Simulation summary

wurtzite beryllia by DFT-r2SCAN => electrons per atom (filled shells, O 2p) 5.0, band centre from the valence band top (filled shells, O 2p) -2.57 eV
TiNi15Si4 (P4/mmm) by DFT-r2SCAN => mean Bader charge (Ti) 1.45 e, mean Bader charge (Ni) -0.21 e, mean Bader charge (Si) 0.44 e
ordered InAs0.5P0.5 (I-42d), native P interstitial by r²SCAN+rVV10 with HSE06 band edges => unpaired electrons (charge +1) 0.00, unpaired electrons (charge 0) 1
Sc2RhGe2 (C2/m) by DFT-r2SCAN => states at the Fermi level 0.41 per eV per atom
MoTlOCl4 (C2), (100)-plane biaxial strain: +1.5% by vdW-DF-C09 => net moment 0.14 μB/atom
AlSb/InP0.5Sb0.5 heterojunction, pseudomorphic on InAs(001) by HSE06 + SOC => electron barrier from the first layer into the second -0.852 eV, hole barrier from the first layer into the second -0.090 eV, calculated first layer's gap 1.419 eV, calculated second layer's gap 0.478 eV
NiRh6Cu (C2/m) by DFT-r2SCAN => shear modulus 124 GPa, Young's modulus 319 GPa, Poisson ratio 0.29, density 11.7 g/cm³, hydrostatic bulk modulus 254 GPa, universal anisotropy index 0.48
AgIn2SbTe2 (I-4m2), free carriers (electrons) by r²SCAN + SOC (remark: The undoped crystal's own electrons and holes change the coefficient by 10 μV/K or more up to 10¹⁸ per cm³ at 300 K, up to 10¹⁸ at 600 K and up to 10¹⁹ at 900 K, and the second set's often at heavier doping and lower temperature too. Those values hang on the gap, and on giving electrons and holes the same relaxation time. r2SCAN usually makes a gap too narrow. HSE06 gives these bands a gap of 0.28 eV) => Seebeck coefficient at 300 K (doping 1e+18 per cm³) -91 μV/K, Seebeck coefficient at 300 K (doping 1e+19 per cm³) -45 μV/K
TaVO4 (P2/c), at 600 K by r²SCAN+U => lattice thermal conductivity within one 100 nm grain (a) 4.2 W/(m K), lattice thermal conductivity within one 100 nm grain (b) 3.3 W/(m K), lattice thermal conductivity within one 100 nm grain (c) 5.2 W/(m K)
BaAg (Pnma) by DFT-r2SCAN => superconducting temperature at other mu star (0.10) 0.00 K, superconducting temperature at other mu star (0.16) 0.00 K
Zr3Cu4Ge2 (P-62m) by DFT-r2SCAN => bulk modulus 145 GPa
ScTa2Ru3 (P4/mmm) by DFT-r2SCAN => electrons per atom (filled shells, Sc 3d) 1.8, band centre from the Fermi level (filled shells, Sc 3d) -2.77 eV, electrons per atom (filled shells, Ta 5d) 3.7, band centre from the Fermi level (filled shells, Ta 5d) -3.79 eV, electrons per atom (filled shells, Ru 4d) 7.4, band centre from the Fermi level (filled shells, Ru 4d) -3.41 eV
calcium tellurite (P21/c) by DFT-r2SCAN => mean Bader basin volume (Ca) 12.1 Å³, mean Bader basin volume (Te) 23.7 Å³, mean Bader basin volume (O) 16.6 Å³
MnSe2O5 (C2/c), (11-1) slab, top layer O, then Se, from the bulk band edges by DFT-HSE06 => surface electron affinity 2.33 eV
Ni2In-type strontium fluoride by DFT-r2SCAN => gap slope with pressure 87.2 meV/GPa, calculated gap slope with log volume -5.79 eV, calculated least direct gap slope with log volume -5.79 eV, hydrostatic bulk modulus 66.4 GPa; vs measured: SrF2 (Fm-3m): bulk modulus 69.1 GPa (isothermal, piston-cylinder compression)
MoMnIrSi (F-43m) by DFT-PBEsol => net moment 0.54 μB/atom